First-principles data

Within r2SCAN, ordered Ge0.25Si0.75O2 (Cmmm) (remark: without LO-TO splitting) is found to have a highest phonon wavenumber at q = 0 (without LO–TO splitting) of 933 1/cm.
Within r2SCAN+rVV10, CsDyCdTe3 (Cmcm) is found to have a V/N of 36.8 A^3/atom.